Within r²SCAN, tetragonal ZnTiZr2C (P4/mmm, No. 123) is found to have a calculated Eg of 0.00 eV.
Within HSE, Se on P's site next to Sn on In's site in zinc-blende InP (F-43m) is found to have an E(+2/+1) - E_VBM of 1.25 eV, an E_CBM - E(+2/+1) of 0.10 eV, an E(+1/0) - E_VBM of 1.27 eV and an E_CBM - E(+1/0) of 0.08 eV.
orthorhombic AlAu6Pd (Amm2, No. 38) was studied in r²SCAN, where its average volume per atom equals 16.8 Å3/atom.
Within HSE, C8H6O4 (P21/c) is found to have a calculated direct band gap of 3.80 eV and a calculated Eg^SOC of 3.65 eV.
Within HSE, BeCN2 (I-42d) (-0.75% biaxial strain in the (001) plane) is found to have an electron effective mass m* of 0.86 mₑ.
The (001) surface of Hf3Sn2O8 (P21/c) was studied in r²SCAN, where its γ_surf equals 1.15 J m⁻².
Within r²SCAN, orthorhombic AlIn5P5Sb (Pmm2, No. 25) (-1% uniaxial strain along [100]) is found to have a distance from Al to its farthest first-shell neighbor of 2.427 Å and an average lateral strain of 0.273 %.
Within r²SCAN, monoclinic Li2ThSr2Te5 (C2/m, No. 12) is found to have a static dielectric constant of 15.1.